First-principles data

CaInGaO$_4$ (Cmcm) by r2SCAN meta-GGA → r2SCAN band gap before spin-orbit correction 2.02 eV
TaV2C2 (Cmc21) by MS-B86bl (remark: doubtful: it includes the strain energy of another functional's geometry) → formation enthalpy -0.50 eV atom⁻¹
Zn2CrN3 (Cmc21) by r2SCAN meta-GGA → total magnetic moment per atom 0.17 μ_B/atom
Na$_{17}$Ba$_{14}$CaN$_6$ (P$\bar{1}$) by r2SCAN meta-GGA → stiffness coefficient c$_{11}$ 15.6 GPa, stiffness coefficient c$_{12}$ 6.0 GPa, stiffness coefficient c$_{13}$ 5.6 GPa, stiffness coefficient c$_{22}$ 14.2 GPa, stiffness coefficient c$_{23}$ 5.3 GPa, stiffness coefficient c$_{33}$ 15.1 GPa
TeO$_2$ (Fdd2), +2% equibiaxial strain in (001) by DFT (PBEsol) → ΔE vs. the undeformed cell 4.155 meV/atom, mean in-plane stress σ$_∥$ (positive = tensile) 2.099 GPa
Ti$_2$TaMoGeSi (P4mm), superlattice with 1/1 periodicity by DFT-LDA → near-Fermi-level density of states (DOS, window half-width ≈ 0.4 eV) 0.706 states/eV per atom
Sr$_3$Ta$_2$O$_8$ (R$\bar{3}$m) by SevenNet-0 (machine-learned potential) → mean atomic volume 16.3 Å³ per atom
LiAg$_2$PS$_4$ (I$\bar{4}$2m), As-for-S substitution by r2SCAN with HSE06 band edges → zero-phonon line for hole capture in charge state -1 1.50 eV, reorganisation energy λ for hole capture by a centre of charge -1 0.30 eV, avg. phonon energy (h⁺ capture at q = -1) 39 meV, emission peak energy for radiative hole capture in charge state -1 1.20 eV, emission bandwidth at 300 K for hole capture by a center of charge -1 0.32 eV
BaGaTeO$_6$ (P$\bar{3}$1c) by r2SCAN meta-GGA (remark: metallic, and in good metals electrons carry most of the heat) → Pugh ratio (K/G) 2.88, speed of longitudinal sound waves 4.99 km s⁻¹, sound velocity v$_T$ (shear mode) 2.43 km s⁻¹, average elastic wave velocity v$_m$ 2.73 km s⁻¹, T$_D$ 329 K, minimum phonon thermal conductivity 0.90 W/(m K)
RbPa$_2$SbS$_8$ (Cm) by r2SCAN+rVV10 shifted to the HSE06 gap → long-wavelength refractive index 2.90, high-frequency dielectric constant 8.40, real part of the complex refractive index at 589 nm 3.54, long-wavelength birefringence 0.888, birefringence at a wavelength of 589 nm 1.503, photon energy at which the direct absorption coefficient reaches 1 μm⁻¹ 1.82 eV
ZnNiFeF$_6$ (P4$_2$nm), T/K = 300 by r2SCAN+U → a-axis phonon thermal conductivity κ$_{ph}$ 6.9 W/(m K), κ$_L$,b 6.9 W/(m K), κ$_{lat}$ (c axis) 8.3 W/(m K)
SrAu2Br8 (I422) by r2SCAN+rVV10 → distance to the convex hull 17 meV/atom, cohesive energy per atom 2.72 eV atom⁻¹, density 5.45 g/cm³, formation energy per atom including spin-orbit coupling -0.770 eV atom⁻¹
4H-SiC, Cl–N defect pair ($\mathrm{Cl_{C}}$–$\mathrm{N_{C}}$) by HSE06 hybrid DFT → transition level ε(-1/0) measured from the VBM 3.06 eV, transition level ε(-1/0) measured down from the CBM 0.08 eV
AgFe(SeO$_3$)$_2$ (Pna2$_1$) by r2SCAN+U → distance to the convex hull 0.0 meV/atom, density 4.91 g/cm³
FeIrO$_4$ (P2/c) by r2SCAN+U → d ln M/d ln V 0.46, K 200 GPa
SrNi$_2$Si$_3$ (Cmcm) by r2SCAN meta-GGA → Drude plasma frequency 2.24 eV, √⟨v_F²⟩ 3.87 ×10⁵ m/s, resistivity–mean free path product (ρλ) 40.9 ×10⁻¹⁶ Ω m², smallest intraband plasma frequency 1.72 eV, largest principal plasma frequency 2.59 eV, figure of merit ρλ along the optimal transport axis 30.6 ×10⁻¹⁶ Ω m²